First-principles data

r2SCAN+rVV10 run on ZrGe2F8 (C2/m) finished: formation energy from the elements = -2.99 eV per atom
HSE06+D3 run on LiBaB9O15 (R-3c) finished: formation energy from the elements = -2.66 eV per atom
DFT (r2SCAN) run on K2TaF7 (Pnma) finished: formation energy from the elements = -3.46 eV per atom
BEEF-vdW run on Gd5Si3 (P63/mcm) finished: formation energy from the elements = -0.65 eV per atom
HSE06+D3(BJ) run on ordered ZrMo0.5W0.5Se4 (Pm), superlattice period 1 + 1 (remark: doubtful: it includes the strain energy of another functional's geometry) finished: formation energy from the elements = -0.90 eV per atom
DFT (r2SCAN) run on TlSc(SO4)2 (C2/m) finished: formation energy from the elements = -2.01 eV per atom
DFT (r2SCAN) run on Ga3AlP4 (P-43m) finished: formation energy from the elements = -0.58 eV per atom
RPA@PBEsol run on MnPtNi2 (I-4m2) (remark: not the ground state; doubtful: it includes the strain energy of another functional's geometry) finished: formation energy from the elements = -0.23 eV per atom
DFT (LDA) run on Zn6S5Te (C2) (remark: doubtful: it includes the strain energy of another functional's geometry) finished: formation energy from the elements = -0.82 eV per atom
DFT (r2SCAN) run on Zr4C2As (Cmcm) finished: formation energy from the elements = -1.04 eV per atom
r2SCAN+U run on copper cobalt oxide Cu6CoO8 (Fm-3m) finished: formation energy from the elements = -0.76 eV per atom
HSE06+D3 run on ordered LiAlTe1.5Se0.5 (C2) finished: formation energy from the elements = -0.90 eV per atom
r2SCAN+rVV10 run on thallium copper thorium telluride TlCuThTe3 (Cmcm) finished: formation energy from the elements = -0.86 eV per atom
DFT (r2SCAN) run on Y3Pd2Cu4 (C2/m) finished: formation energy from the elements = -0.46 eV per atom
DFT (r2SCAN) run on CrZnAl2 intermetallic (I4/mmm) finished: formation energy from the elements = -0.10 eV per atom
DFT (r2SCAN) run on molybdenum rhodium silicide MoRhSi (Pnma) finished: formation energy from the elements = -0.58 eV per atom
DFT (r2SCAN) run on Ti8C5O3 (R-3m) finished: formation energy from the elements = -1.73 eV per atom
DFT (r2SCAN) run on ordered Mg0.5Zn0.5Au (Fm-3m) finished: formation energy from the elements = -0.43 eV per atom
rev-vdW-DF2 run on Au2CoSn intermetallic (F-43m) finished: formation energy from the elements = 0.16 eV per atom
r2SCAN+rVV10 run on Ba6SeS5 (C2/m) finished: formation energy from the elements = -2.44 eV per atom
MS0 run on CaZrIr2 (P4/mmm) finished: formation energy from the elements = -0.54 eV per atom
DFT (r2SCAN) run on Zr3MnIr2 intermetallic (P4/mmm) finished: formation energy from the elements = -0.62 eV per atom
TM run on NaBaAgPbSe4 (I-4) (remark: doubtful: it includes the strain energy of another functional's geometry) finished: formation energy from the elements = -0.83 eV per atom
DFT (r2SCAN) run on Sc4C (P-3m1) finished: formation energy from the elements = -0.26 eV per atom
DFT (r2SCAN) run on BaLaZnRuO6 (P1) finished: formation energy from the elements = -2.36 eV per atom
vdW-DF-cx run on silver copper indium telluride AgCuIn2Te4 (I-42m) (remark: doubtful: it includes the strain energy of another functional's geometry) finished: formation energy from the elements = -0.14 eV per atom
DFT (r2SCAN) run on dicalcium silicate (C2/c) finished: formation energy from the elements = -3.28 eV per atom [experiment: Ca2SiO4 (β (larnite), P21/c): formation enthalpy -2255 kJ/mol, or -3.339 eV/atom (298.15 K)]
DFT-PBEsol run on MgHg7SSe7 (P3m1) finished: formation energy from the elements = -0.32 eV per atom
r2SCAN+D3(BJ) run on Ti3Sb (Pm-3n) finished: formation energy from the elements = -0.47 eV per atom
DFT (r2SCAN) run on 6H-silicon carbide finished: formation energy from the elements = -0.30 eV per atom [experiment: formation enthalpy -0.338 eV/atom (6H, 298 K)]
r2SCAN+rVV10 run on C3H4N9O3Rb (P-1) finished: formation energy from the elements = -0.15 eV per atom
r2SCAN+rVV10 run on C14H13AgClN5O4 (P21/m) finished: formation energy from the elements = 0.02 eV per atom